Calculated properties

Ba$_{3}$O$_{11}$Te$_{4}$ (0 1 -1) in P-1, No. 2, O termination above O, half a layer of O, Te and Te
functional: r2SCAN
tensile surface stress τ averaged over in-plane directions: 0.2 N/m

K$_{2}$PdCl$_{4}$ (potassium palladium(II) chloride) in P4/mmm, No. 123, (1 1 1) face, Cl termination above K$_{2}$PdCl$_{2}$
functional: r2SCAN+rVV10
tensile surface stress τ averaged over in-plane directions: 0.1 N/m

YWC2 in Pnma, (101) surface, ending in Y over C and Y
functional: r2SCAN
tensile surface stress τ averaged over in-plane directions: -3.2 N/m

USbTe in P4/nmm, (100) surface, ending in USbTe over USbTe
functional: r2SCAN+rVV10
tensile surface stress τ averaged over in-plane directions: 0.9 N/m

IrTe$_{2}$ (iridium ditelluride) in C2/m, No. 12, (1 0 0) face, Te termination above Ir
functional: r2SCAN
tensile surface stress τ averaged over in-plane directions: 1.3 N/m

EuGa$_{3}$Pd (0 0 1) in Cmcm, No. 63, half a layer of EuPdGa termination above 2 Ga
functional: r2SCAN
tensile surface stress τ averaged over in-plane directions: 0.3 N/m

Ba$_{2}$GeP$_{2}$ (0 1 0) in P2$_{1}$/c, No. 14, Ba termination above Ba and 2 P
functional: r2SCAN+rVV10
tensile surface stress τ averaged over in-plane directions: 0.4 N/m

Cs2NaYCl6 in Fm-3m, (100) surface, ending in half a plane of Cs2Cl2 over NaYCl4
functional: r2SCAN+rVV10
tensile surface stress τ averaged over in-plane directions: 0.1 N/m

TaNiP in Pnma, (210) surface, ending in P over Ta
functional: r2SCAN
tensile surface stress τ averaged over in-plane directions: 3.8 N/m

Ni2NbAl in Fm-3m, (100) surface, ending in half a plane of Ni over NbAl
functional: r2SCAN
tensile surface stress τ averaged over in-plane directions: 2.6 N/m

CePt (1 1 0) in Cmcm, No. 63, Ce termination above Pt
functional: r2SCAN
tensile surface stress τ averaged over in-plane directions: 1.4 N/m

wurtzite cadmium(II) selenide (10-10), CdSe termination above CdSe
functional: r2SCAN+rVV10
tensile surface stress τ averaged over in-plane directions: 0.2 N/m

C$_{4}$CoSc$_{3}$ (0 0 1) in Immm, No. 71, Sc termination above 2 C
functional: r2SCAN
tensile surface stress τ averaged over in-plane directions: 2.0 N/m

EuSn (0 1 0) in Cmcm, No. 63, Eu termination above Sn
functional: r2SCAN
tensile surface stress τ averaged over in-plane directions: 0.3 N/m

A15 wolfram (1 1 1), half a layer of W termination above 3 W
functional: r2SCAN
tensile surface stress τ averaged over in-plane directions: 3.7 N/m

CHKN2 in P212121, (010) surface, ending in H over H and CN2
functional: r2SCAN+rVV10
tensile surface stress τ averaged over in-plane directions: 0.3 N/m

B$_{6}$Er$_{2}$Re (1 0 0) in Pbam, No. 55, B termination above half a layer of B and Er
functional: r2SCAN
tensile surface stress τ averaged over in-plane directions: 1.3 N/m

Co$_{2}$GaGe$_{2}$ (01-11) in P-3m1, No. 164, Ge termination above Co
functional: r2SCAN
tensile surface stress τ averaged over in-plane directions: 2.6 N/m

AlHf$_{2}$ (1 0 0) in I4/mcm, No. 140, half a layer of Al termination above Hf
functional: r2SCAN
tensile surface stress τ averaged over in-plane directions: 2.1 N/m

C$_{2}$H$_{7}$GdO$_{8}$S (0 1 -1) in P-1, No. 2, O termination above H
functional: r2SCAN+rVV10
tensile surface stress τ averaged over in-plane directions: 0.2 N/m

La$_{6}$N$_{3}$S$_{2}$Se (1 1 -2) in C2/m, No. 12, 3 La termination above N$_{3}$SeS$_{2}$
functional: r2SCAN
tensile surface stress τ averaged over in-plane directions: 1.4 N/m

Se$_{4}$Ta (2 1 0) in P4/mcc, No. 124, Se termination above Se, Se and Se
functional: r2SCAN
tensile surface stress τ averaged over in-plane directions: -0.1 N/m

AsAuEu (10-12) in P6$_{3}$/mmc, No. 194, AuAs termination above 2 Eu
functional: r2SCAN
tensile surface stress τ averaged over in-plane directions: 0.6 N/m

Ag4Cu3F10 in I4/mmm, (001) surface, ending in F over Ag
functional: r2SCAN
tensile surface stress τ averaged over in-plane directions: 0.4 N/m

TaNiGe in Pnma, (001) surface, ending in Ni over Ge
functional: r2SCAN
tensile surface stress τ averaged over in-plane directions: 2.8 N/m

AlMn$_{2}$Ta (1 1 0) in Fm-3m, No. 225, AlMn2Ta termination above AlMn2Ta
functional: r2SCAN
tensile surface stress τ averaged over in-plane directions: 0.8 N/m

Si$_{7}$Ti$_{10}$ (0001) in P-31m, No. 162, half a layer of Ti$_{2}$Si termination above 3 Si
functional: r2SCAN
tensile surface stress τ averaged over in-plane directions: 2.8 N/m

Cu$_{2}$ZnSnSe$_{4}$ (copper zinc tin selenide) in I-42m, No. 121, (0 0 1) face, half a layer of Cu termination above 2 Se
functional: r2SCAN
tensile surface stress τ averaged over in-plane directions: 0.1 N/m

InOSc$_{2}$Y (1 0 1) in P4/mmm, No. 123, half a layer of ScInO termination above YSc
functional: r2SCAN
tensile surface stress τ averaged over in-plane directions: 1.2 N/m

NbSiP in P4/nmm, (100) surface, ending in half a plane of NbSiP over NbSiP
functional: r2SCAN
tensile surface stress τ averaged over in-plane directions: 1.2 N/m

NiPt$_{4}$ (1 2 1) in I4/m, No. 87, NiPt$_{4}$ termination above NiPt$_{4}$
functional: r2SCAN
tensile surface stress τ averaged over in-plane directions: 4.0 N/m

FeSc$_{2}$Si$_{2}$ (0 0 1) in C2/m, No. 12, Sc termination above Si
functional: r2SCAN
tensile surface stress τ averaged over in-plane directions: 1.1 N/m